Simulation summary

Formula	Symmetry	Method	Valence-band spin splitting Δv [meV]	Linear spin-splitting coefficient for holes [eV Å]	Spin-orbit-induced spin splitting in the conduction band [meV]	Conduction-band spin-splitting constant α [eV Å]
BaB2S4	R-3	r2SCAN+SOC	0.00	0.00	0.00	0.00
Ba₂Ce₃O₈	C2/m	r2SCAN+SOC	0.00	0.00	0.00	0.00
C₈H₂₀Cl₃NPd	C2/m	r2SCAN+SOC	0.00	0.00	0.00	0.00
C₁₆H₁₂N₂	P2₁/c	r2SCAN+SOC	0.00	0.00	0.00	0.00
Ca2Bi2Se5	P-3m1	r2SCAN+SOC	0.00	0.00	0.00	0.00
K₃AuBr₂	I4/mmm	r2SCAN+SOC	0.00	0.00	0.00	0.00
Rb3K2IO6	C2/m	r2SCAN+SOC	0.00	0.00	0.00	0.00
ordered Ba₀.₂₅Sr₀.₂₅Ca₀.₅Te	P2/m	r2SCAN+SOC	0.00	0.00	0.00	0.00